Calculations on AlN in F-43m with PBE yield a cell volume of 85.56 Å³, a number of formula units Z of 4 and a volume per atom of 10.69 Å³.
Calculations on GeSi3C4 in Pmm2 with PBEsol yield a cell volume (8 atoms) of 86.34 Å³ and a volume per atom of 10.79 Å³.
With HSE06, we obtain for Co7Ir in P4/mmm (remark: doubtful: the cell isn't fully relaxed) a cell volume of 97.78 Å³, a number of atoms in the cell of 8 and a volume per atom of 12.22 Å³.
Calculations on NbCo2As3 in Pnma with r2SCAN+rVV10 yield a conventional cell volume (Z = 4) of 353.0 Å³ and a volume per atom of 14.71 Å³.
Calculations on Na3TlO2 in Pnma with r²SCAN yield a unit cell volume (24 atoms) of 408.0 Å³ and a volume per atom of 17.00 Å³.
With MACE-MPA-0 (machine-learned potential), we obtain for SnO2 in I-42d a cell volume V (12 atoms) of 275.3 Å³.
With r2SCAN+D3(BJ), we obtain for YGa3O6 in R3 a unit cell volume (hexagonal axes, 30 atoms) of 316.1 Å³.
Calculations on Au6In in R-3 with PBEsol yield a unit-cell volume (hexagonal axes) of 371.0 Å³ and a number of formula units Z of 3.
With PET-OMAD-S (machine-learned potential), we obtain for ZrSiS in P4/nmm a unit cell volume of 99.38 Å³, a number of atoms in the cell of 6 and a volume per atom of 16.56 Å³.
With HSE06, we obtain for InAl7N8 in Cm a unit cell volume (32 atoms) of 350.4 Å³ and a volume per atom of 10.95 Å³.
With r²SCAN, we obtain for In6PAs2Sb3 in P3m1 a cell volume (Z = 1) of 375.8 Å³.
With PBEsol, we obtain for HfNb2Ta6C6 in Immm a cell volume of 389.3 Å³ and a number of atoms in the cell of 30.
Calculations on CuFe2S6 in P21212 with r2SCAN+rVV10 yield a cell volume (Z = 2) of 257.9 Å³.
Calculations on La2Ag3Al in Cm with r²SCAN yield a unit cell volume (12 atoms) of 290.9 Å³.
With TM, we obtain for ZrGaTl2 in I4/mmm a volume of the unit cell (Z = 2) of 170.2 Å³.
Calculations on K2CaAs2O7 in C2/c with r²SCAN yield a unit-cell volume of 745.4 Å³ and a number of formula units Z of 4.
With r²SCAN, we obtain for K2GeBr6 in P4/mnc a volume of the conventional unit cell (Z = 2) of 561.8 Å³.
With SevenNet-0 (machine-learned potential), we obtain for Zn2SeTe in P-6m2 a cell volume (4 atoms) of 87.91 Å³ and a volume per atom of 21.98 Å³.
Calculations on NbP in P-6m2 with r²SCAN yield a conventional cell volume (Z = 1) of 32.04 Å³.
Calculations on W6AgSe8 in R-3 with HSE06 yield a conventional cell volume (hexagonal axes, 45 atoms) of 947.0 Å³.
With PET-OMAD-S (machine-learned potential), we obtain for Zn3SSe2 in P3m1 a unit cell volume of 127.7 Å³ and a number of formula units Z of 1.
With vdW-DF3-opt1, we obtain for K2NbO3F in I4mm a cell volume V of 211.1 Å³, a number of atoms in the cell of 14 and a volume per atom of 15.08 Å³.
Calculations on LaCoO3 in Imma with PBEsol yield a conventional cell volume of 216.0 Å³ and a number of formula units Z of 4.
With PET-MAD-S 1.6 (machine-learned potential), we obtain for MgLuScB6 in P-6m2 a conventional cell volume of 92.27 Å³ and a number of formula units Z of 1.